First-principles data

When Sm3AuO6 (P-1, #2) is calculated with r2SCAN meta-GGA, the unit cell volume is 144.5 Å³ and the number of atoms in the cell is 10.